First-principles data

r2SCAN run on rhombohedral Mn3V3Si2 in R32 finished: DOS at the Fermi level = 0.65 per eV per atom
r2SCAN+rVV10 run on tetragonal ThGeTe in I4/mmm finished: reflection dip wavelength λ_dip = 660 nm, reflectance at the dip = 32 %
r2SCAN run on orthorhombic RhLa2P in Amm2 finished: interband ε_2 at 0.5 eV = 30, interband ε_2 at 0.75 eV = 39, interband ε_2 at 1 eV = 38, interband ε_2 at 1.25 eV = 23, interband ε_2 at 1.5 eV = 21, interband ε_2 at 2 eV = 18
r2SCAN+SOC run on hexagonal Cu2Ba in P6/mmm finished: theoretical band-gap energy = 0.0 eV